DFT results

We ran PET-OMat-S (machine-learned potential) on Ga₆P₂As₃Sb (P3m1, #156) and found that its cell volume V is 235.0 Å³ and its number of atoms in the cell is 12.

We ran r2SCAN+rVV10 on dolomite-type SrSnB₂O₆ (R-3, #148) and found that its cell volume V (hexagonal axes, Z = 3) is 353.7 Å³ and its volume per atom is 11.79 Å³.

When AuLa (Pnma, #62) is calculated with r2SCANh, the cell volume V is 221.4 Å³ and the number of atoms in the cell is 8.

We ran DFT (r2SCAN) on Al₂NbZr₃ (P-3m1, #164) and found that its cell volume V is 118.0 Å³ and its number of atoms in the cell is 6.